Computed values

tetragonal scheelite BiVO4 (I41/a) was studied in B3LYP, where its formation energy equals -2.08 eV per atom.

Within r2SCAN, LaZn2Sb2 (Cmcm) is found to have a bare Drude plasma energy of 4.40 eV, a smallest principal Drude plasma energy ħω_p of 1.15 eV, an energy of the lowest plasmon mode of 13.90 eV, a percentage of solar radiation absorbed by an opaque slab of 42 %, a daylight transmission at 10 nm thickness of 17 % and a bandwidth of hyperbolic dispersion of 0.12 eV.

Within r2SCAN+D3(BJ), WMo₂TaSe₈ (P3m1) is found to have an elastic tensor component C33 of 53.52 GPa, an elastic tensor component C44 of 14.69 GPa and a VRH Poisson's ratio of 0.230.

Within r2SCAN+rVV10, C₁₂H₁₂CdO₆ (C2/c) is found to have a bulk modulus B0 of 17 GPa.

Within r2SCAN, the (112̄0) surface plane of YGaSe₂ (R3̄m) (8.1 Å film) is found to have an E_surf of 0.63 J/m².

Within r2SCAN with HSE06 band edges, a La vacancy (V(La)) in beta-La₂WO₆ (site 4a at 0.24 0.05 0.17, in the growth that favours it most) (remark: further charges may be stable) is found to have a formation energy at the VBM for charge state +3 of 0.70 eV, a formation energy at the VBM for charge state +2 of 1.39 eV, a formation energy at the VBM for charge state +1 of 2.34 eV, a formation energy at the VBM for charge state 0 of 3.90 eV, a formation energy at the VBM for charge state -1 of 5.51 eV and a formation energy at the VBM for charge state -3 of 8.63 eV.

Within r2SCAN+D3, hexagonal cerium(III) oxide is found to have a Ce spin magnetic moment ms of 0.90 Bohr magnetons.

cubic Sc₃InN(110) on a monoclinic Cu₂GeSe₃(010) substrate was studied in r2SCAN+rVV10 (remark: this method failed a lab check: work of separation), where its ideal work of separation equals 2.44 J/m².

Nd on Ca's site in Ca2PdO4 (Pbam) (in equilibrium with the phases into which the crystal would decompose) was studied in r2SCAN with HSE06 band edges (remark: further charges may be stable), where its defect formation energy at mid-gap equals 0.25 eV.

Within r2SCAN, BaPr₂CuO₅ (P4/mbm) is found to have a formation energy of -2.82 eV per atom.

ScZr₂NbO (P4/mmm) was studied in r2SCAN, where its R(450 nm) equals 52 %, its R(550 nm) equals 59 %, its R(633 nm) equals 61 % and its R(650 nm) equals 61 %.

rhodochrosite (manganese carbonate) was studied in HSE06, where its Mn spin magnetic moment ms equals 4.33 Bohr magnetons. Measurements on it find an ordered moment of 5 μB (calcite, for Mn).